r²SCAN+U gives BaLa₂Cr₂O₇ in #139 (absolute temperature 300 K) a median free path (heat carriers) of 61 nm, a median speed (heat carriers) of 3.5 km/s and a median lifetime (heat carriers) of 18 ps.
r²SCAN predicts that Ag2Cu2TeO6 in C2/m (at 600 K) has a median free path (heat carriers) of 6.5 nm, a median speed (heat carriers) of 2.6 km/s and a median lifetime (heat carriers) of 2.2 ps.